Within GGA-PBEsol, Zr3N2O3 (Cmc2_1, orthorhombic) is found to have a unit-cell volume (32 atoms) of 453.8 Å³.
TiSi3 (P2_1/c, monoclinic) was studied in r²SCAN, where its volume of the unit cell (48 atoms) equals 765.1 Å³.
Sc4P3S (Cmmm, orthorhombic) was studied in PET-OMAD-S (machine-learned potential), where its volume of the conventional unit cell (16 atoms) equals 285.4 Å³.
Ta3RuY12O28 (P2, monoclinic) was studied in r²SCAN, where its unit cell volume equals 580.8 Å³, its number of formula units Z equals 1 and its volume per atom equals 13.20 Å³.